Simulation summary

- Fe2Co3Ge (P-3m1): WC total magnetic moment 9.86 μB/formula unit
- NbMo$_{3}$Tc$_{3}$ (P-6m2): r²SCAN+rVV10 total spin moment 0.00 μB/formula unit
- TiTa$_{2}$S$_{6}$ (P-31m): r²SCAN+rVV10 net magnetic moment 0.00 μB/formula unit
- Hg$_{2}$GeSiP$_{4}$ (I-4): hybrid DFT (HSE06) total magnetic moment per formula unit 0.00 μB
- Cu$_{8}$Cd$_{3}$ZrSn$_{4}$Te$_{8}$Se$_{8}$ (Imm2): r²SCAN+rVV10 total magnetization 0.00 μB per formula unit
- NbSBr (R3m): DFT (r2SCAN) net moment per formula unit 0.00 μB
- Nb5Fe (P4/mmm): DFT (r2SCAN) net magnetic moment 0.00 μB/formula unit
- Ac$_{4}$O$_{5}$S (P-3m1): r²SCAN+rVV10 total spin moment 0.00 μB per formula unit